Calculated properties

PBEsol+DMFT run on Co6Ge5Ti in Cmmm, #65 finished: Sommerfeld constant = 63.52 mJ/(mol K²)
PBEsol+DMFT run on Pt3V2Zn in P4/mmm, #123, under uniaxial strain of +1.5% in the [001] direction, other dimensions fixed finished: Sommerfeld constant = 11.946 mJ/(mol K²)
PBEsol+DMFT run on D019 Co3Pt in P63/mmc, (0001) surface, 8.2 Å film finished: Sommerfeld constant = 124.08 mJ/(mol K²)
PBEsol+DMFT run on L12 titanium trialuminide (TiAl3) in Pm-3m, #221 finished: Sommerfeld constant = 6.064 mJ/(mol K²)
PBEsol+DMFT run on IrRh in P-6m2 finished: Sommerfeld constant = 7.246 mJ/(mol K²)
PBEsol+DMFT run on B2 iron monosilicide (FeSi) finished: Sommerfeld constant = 1.898 mJ/(mol K²); vs expt.: FeSi (cubic, P213): Sommerfeld coefficient = 5.1 mJ/(mol K²) (linear term below 0.1 K, from defect-induced carriers)
PBEsol+DMFT run on Fe2PSiY in I4mm, #107 finished: Sommerfeld constant = 7.385 mJ/(mol K²)
PBEsol+DMFT run on GeO4Rh in Cmmm, #65 finished: Sommerfeld constant = 13.956 mJ/(mol K²)
PBEsol+DMFT run on Au5Rh3 in I-4m2, #119 finished: Sommerfeld constant = 26.896 mJ/(mol K²)
PBEsol+DMFT run on Ti4AuAg in P4/mmm finished: Sommerfeld constant = 8.046 mJ/(mol K²)
PBEsol+DMFT run on CoNiAlSi2 in P2/m, 1 + 1 superlattice finished: Sommerfeld constant = 3.335 mJ/(mol K²)
PBEsol+DMFT run on Al2Co3V in P4/mmm, #123, under uniaxial strain of +2.4% in the [001] direction, other dimensions fixed finished: Sommerfeld constant = 31.488 mJ/(mol K²)